* KSrMnO4 (P212121): r2SCAN+U electron effective mass m* 3.90 m0
* La3PuO4Cl4 (Pmm2): DFT (r2SCAN) electron effective mass m* 11.00 m0